Calculations on cubic Pd5AuSe8 [F-43m] with r2SCAN yield a CIE 1976 lightness of 78, a CIE a* of 3, a CIELAB b* of -1 and a C*_ab of 3. With r2SCAN+rVV10, we obtain for orthorhombic LaY3Sb4 [Cmmm] a CIE 1976 lightness of 68, a CIE a* of 0.00, a CIELAB b* of 1 and a C*_ab of 1.